* MgGeTeO6 (space group P-31c, no. 163), at 600 kelvin: r²SCAN median mean free path (MFP) of heat-conducting phonons 18 nm, median vg of heat-carrying phonons 3.6 km s⁻¹, median relaxation time of heat-carrying phonons 4.2 ps
* AlGeO3 (space group P-31m), at 300 K: r²SCAN median mean free path (MFP) of heat-conducting phonons 210 nm, median vg of heat-carrying phonons 4.7 km s⁻¹, median relaxation time of heat-carrying phonons 41 ps
* CaTa4O11 (space group P6322), at 300 K: r²SCAN median mean free path (MFP) of heat-conducting phonons 20 nm, median vg of heat-carrying phonons 2.8 km s⁻¹, median relaxation time of heat-carrying phonons 5.9 ps
* scheelite-type CaMoO4 (space group I41/a), at 600 K: r²SCAN median mean free path (MFP) of heat-conducting phonons 5.0 nm, median vg of heat-carrying phonons 2.8 km s⁻¹, median relaxation time of heat-carrying phonons 1.7 ps
* SrCoAs2O7 (space group P2_1/c, no. 14), at 300 kelvin: r2SCAN+U median mean free path (MFP) of heat-conducting phonons 26 nm, median vg of heat-carrying phonons 2.5 km s⁻¹, median relaxation time of heat-carrying phonons 9.1 ps
* SrNiOS (space group P4/nmm), at 300 K: r²SCAN median mean free path (MFP) of heat-conducting phonons 13 nm, median vg of heat-carrying phonons 3.2 km s⁻¹, median relaxation time of heat-carrying phonons 4.6 ps
* CoRhAsO6 (space group P-31c, no. 163), at 600 kelvin: r2SCAN+U median mean free path (MFP) of heat-conducting phonons 21 nm, median vg of heat-carrying phonons 3.5 km s⁻¹, median relaxation time of heat-carrying phonons 5.8 ps
* CuCr(PO4)2 (space group P2_1/m, no. 11), at 300 kelvin: r2SCAN+U median mean free path (MFP) of heat-conducting phonons 44 nm, median vg of heat-carrying phonons 3.6 km s⁻¹, median relaxation time of heat-carrying phonons 12 ps
* double perovskite Ca2InNbO6, at 300 kelvin: r²SCAN median mean free path (MFP) of heat-conducting phonons 37 nm, median vg of heat-carrying phonons 3.5 km s⁻¹, median relaxation time of heat-carrying phonons 7.2 ps
* YBi2O4I (space group P4/mmm), at 300 K: r²SCAN median mean free path (MFP) of heat-conducting phonons 19 nm, median vg of heat-carrying phonons 2.0 km s⁻¹, median relaxation time of heat-carrying phonons 11 ps
* tetragonal Lu2Ge2O7, at 300 kelvin: r²SCAN median mean free path (MFP) of heat-conducting phonons 52 nm, median vg of heat-carrying phonons 2.6 km s⁻¹, median relaxation time of heat-carrying phonons 16 ps
* TaS4 (space group C2/c, no. 15), at 300 kelvin: r2SCAN+rVV10 median mean free path (MFP) of heat-conducting phonons 57 nm, median vg of heat-carrying phonons 3.1 km s⁻¹, median relaxation time of heat-carrying phonons 19 ps